PET-OMAD-S (machine-learned potential) predicts that a neutral aluminum vacancy (VAl) in tetragonal Al2 Cu1 Pt2 in P4/mbm, No. 127 (30-atom cell, chemical potentials of the pure elements) has a formation energy of 2.3 eV.